r²SCAN gives orthorhombic SeTe$_{2}$Th (Pmmn, no. 59) (without spin polarization) a density ρ of 6.77 g/cm³ and a crystal binding energy relative to isolated atoms of 4.60 eV per atom.